MgIn2Se2S2 [P1]; DFT-r2SCAN; mean S–neighbor distance (3 nearest neighbors) 2.477 Å